First-principles data

rhodium tin hydride (Rh<sub>3</sub>SnH) (Pm-3m) was studied in DFT (r2SCAN), where its unit cell volume (5 atoms) equals 62.45 Å³ and its volume per atom equals 12.49 Å³. Within LAK, AlCu intermetallic (Pm-3m) is found to have a cell volume V of 26.62 Å³, a number of atoms in the cell of 2 and a volume per atom of 13.31 Å³. PbSeSnTe (P4/mmm) was studied in DFT (LDA), where its unit cell volume equals 115.6 Å³ and its number of atoms in the cell equals 4. Within vdW-DF2, strontium gallium niobium oxide (Sr<sub>2</sub>GaNbO<sub>6</sub>) (Fm-3m) is found to have a cell volume V (40 atoms) of 529.4 Å³ and a volume per atom of 13.24 Å³. Within DFT (r2SCAN), calcium zirconium oxide (Ca<sub>3</sub>ZrO<sub>5</sub>) (Pm) is found to have a cell volume of 973.4 Å³, a number of atoms in the cell of 72 and a volume per atom of 13.52 Å³. La2Ir4AlSn3 (P-4m2) was studied in DFT (r2SCAN), where its cell volume V equals 212.3 Å³ and its number of formula units Z equals 1. Within DFT (LDA), Nb2WMoS8 (Cm) is found to have a unit cell volume (24 atoms) of 421.6 Å³. MgAl2SiO6 (R3) was studied in DFT (r2SCAN), where its unit cell volume (hexagonal axes, 30 atoms) equals 255.3 Å³.